Simulation summary

r2SCAN+rVV10 gives ordered Sr1.5Ca0.5MnO4H (P1, no. 1) a maximum on-site magnetic moment of 3.02 μ_B, a magnetization of 0.00 T and a ferromagnetic stabilization energy relative to the lowest competing magnetic order of -31 meV per magnetic atom.